We ran HSE06 on Hg3SeS2 (Cc) and found that its calculated band gap is 0.17 eV.

When Au₂RhHf (P4/mmm, No. 123) is calculated with optB88-vdW, the calculated band gap is 0.00 eV.

We ran r2SCAN on MnZnSe₂ (I4̄2d, No. 122) and found that its calculated band gap is 2.37 eV.

We ran r2SCAN on SnPtO₄ (P2/m, No. 10) and found that its calculated band gap is 0.38 eV.

When PtCs₆Sb₂ (R3̄m, No. 166) is calculated with HSE06, the calculated band gap is 0.21 eV.

We ran PBEsol on AgAu₂Y₃CdMg₂ (Amm2, No. 38) and found that its calculated band gap is 0.00 eV.

When CrFe₂O₅ (C2/c, No. 15) is calculated with HSE06, the calculated band gap is 2.00 eV.

We ran HSE06 on Mg2STe (R3m) and found that its calculated band gap is 2.32 eV.

We ran r2SCANh on Y4NiMn3O12 (P-1) and found that its calculated band gap is 1.26 eV.

We ran HSE06 on CrGeON (Pmc2₁, No. 26) and found that its calculated band gap is 1.35 eV.

When Pt₂IBr₃ (P1, No. 1) (-2% biaxial strain in the (001) plane) is calculated with LAK, the calculated band gap is 1.58 eV.

When Tl3NbO4 (I-42m) is calculated with PBEsol, the calculated band gap is 1.52 eV.

We ran HSE06 on Mo₃Se₄ (R3̄, No. 148) and found that its calculated band gap is 0.00 eV. In the lab, it shows a band gap of 0 eV (Chevrel phase, a metal, no gap).

We ran HSE06 on V₂RaF₆ (P3̄1m, No. 162) and found that its calculated band gap is 3.07 eV.

When Pb₃Sn₃Si₄Ge₂ (Cm, No. 8) is calculated with r2SCAN, the calculated band gap is 0.00 eV.

We ran HSE06 on CuHfSc₂ (P4/mmm, No. 123) and found that its calculated band gap is 0.00 eV.

We ran HSE06 on KAuI₄O₁₂ (P1, No. 1) and found that its calculated band gap is 3.59 eV.

We ran HSE06 on Sr2CrN3 (P-1) and found that its calculated band gap is 1.95 eV.

When Zr3MoMn8 (P1) is calculated with r2SCAN, the calculated band gap is 0.00 eV.

We ran rSCAN on CoRu₄WMo₂ (C2/m, No. 12) (at 10 GPa) and found that its calculated band gap is 0.00 eV.

When a substitutionally disordered alloy of Lu₀.₇₅Tb₀.₂₅VO₄ (I4₁/amd, No. 141) is calculated with HSE06 (remark: 4f levels left out), the calculated band gap is 4.48 eV.

We ran PBEsol on PtCuF₆ (R3̄, No. 148) (+2% uniaxial strain along [0001]) and found that its calculated band gap is 0.00 eV.

We ran r2SCAN+rVV10 on Hg₇MgTe₈ (P4̄m2, No. 115) and found that its calculated band gap is 0.00 eV.

We ran HSE06 on GaAuCd₂Se₄ (Cm, No. 8) and found that its calculated band gap is 0.38 eV.